Crystal  Space group  Functional  Result
Ba2Bi2Si4O13  C2/c  DFT (r2SCAN)  E above hull 0.0 meV/atom; crystal binding energy relative to isolated atoms 5.81 eV per atom; crystallographic density D_x 5.55 g/cm^3; E_form (SOC) -2.707 eV per atom
tetragonal Ca2SeF2  I4/mmm, tetragonal  DFT (r2SCAN)  E above hull 66 meV/atom; crystal binding energy relative to isolated atoms 5.10 eV per atom; crystallographic density D_x 3.75 g/cm^3